{"compound": "NdBi₂O₄Br", "space_group": "P4/mmm, tetragonal", "method": "GGA-PBE", "unit cell volume [Å³]": 148.1, "number of atoms in the cell": 8}
{"compound": "LiMn₂AgAs₂", "space_group": "P4₂22, tetragonal", "method": "HSE", "cell volume V [Å³]": 232.9, "number of atoms in the cell": 12, "volume per atom [Å³]": 19.41}
{"compound": "Pt₅Ti₂Al₇", "space_group": "Cmmm, orthorhombic", "method": "EAM (force field)", "remark": "doubtful: it relaxed to a cell whose proportions differ from the given one's by over 8%", "conventional cell volume [Å³]": 437.3, "number of formula units Z": 2, "volume per atom [Å³]": 15.62}
{"compound": "ZrSeTe", "space_group": "P3̄m1, trigonal", "method": "rVV10", "conventional cell volume (Z = 2) [Å³]": 171.2}
{"compound": "zinc gallium telluride", "space_group": "P4̄2m, tetragonal", "method": "LDA", "volume of the unit cell (Z = 1) [Å³]": 200.6}
{"compound": "Mn2Ni9Te", "space_group": "P4/mmm", "method": "r²SCAN", "unit cell volume (Z = 1) [Å³]": 141.4, "volume per atom [Å³]": 11.78}
{"compound": "Ba₂CaZr₃O₉", "space_group": "P3̄m1, trigonal", "method": "SevenNet-0 (machine-learned potential)", "cell volume V [Å³]": 226.2, "number of formula units Z": 1}
{"compound": "Zr₄C₂NO", "space_group": "P2/m, monoclinic", "method": "r²SCAN", "conventional cell volume (8 atoms) [Å³]": 100.8}
{"compound": "NiAs-type NiTe", "space_group": "P63/mmc", "method": "r²SCAN", "volume of the unit cell (Z = 2) [Å³]": 73.96}
{"compound": "BaCa₂Y", "space_group": "P4/mmm, tetragonal", "method": "MACE-MPA-0 (machine-learned potential)", "remark": "doubtful: it relaxed to a cell whose proportions differ from the given one's by over 8%", "unit cell volume (Z = 1) [Å³]": 172.7}
{"compound": "MgRhIr₂O₈", "space_group": "Immm, orthorhombic", "method": "r²SCAN", "unit cell volume (24 atoms) [Å³]": 253.2}
{"compound": "IrSn4", "space_group": "Ccce", "method": "GGA-PBEsol", "cell volume V [Å³]": 455.1, "number of formula units Z": 4}